Calculated properties

When B2 GaRu [Pm-3m] is calculated with RPBE, the spin moment of Ru is 0.00 μB.